tetragonal Mg<sub>2</sub>Cu<sub>6</sub>As<sub>5</sub> (space group #139) was studied in DFT (r2SCAN), where its plasma energy ħω_p equals 4.95 eV, its square root of the mean-square Fermi velocity equals 7.24 ×10⁵ m/s, its interconnect figure of merit ρλ equals 15.0 ×10⁻¹⁶ Ω m², its lowest Drude plasma frequency equals 4.77 eV, its largest principal value of ω<sub>p</sub> equals 5.03 eV and its resistivity scaling figure of merit ρλ for the best axis equals 14.2 ×10⁻¹⁶ Ω m².
tetragonal Zr<sub>3</sub>MoAu<sub>2</sub> (space group #123) (same cell size and shape as Zr<sub>3</sub>MoRh<sub>2</sub>) was studied in DFT (PBEsol), where its theoretical bandgap equals 0.00 eV.